Calculated properties

Bi2MnS4 in Fd-3m, #227 by r2SCAN+rVV10 → magnitude of ms(Mn) with SOC 4.16 Bohr magnetons